DFT (r2SCAN) gives CoNb2Ni3 (space group P6_3/mmc, #194) an ε2 at 3 eV excluding the intraband (Drude) term of 19 and an ε2 at 5 eV excluding the intraband (Drude) term of 8.3.

hybrid DFT (HSE06) gives CaK2S4Sn2 (space group C2/m, #12) a calculated band gap of the monolayer of 2.95 eV.

r2SCAN + SOC gives Ni8Zn (space group I4/mmm) a μ₀M_spin of 0.53 T.

hybrid DFT (HSE06) predicts that BaDyCuTe3 (space group Cmcm) (remark: 4f levels left out) has a calculated Eg of 1.11 eV.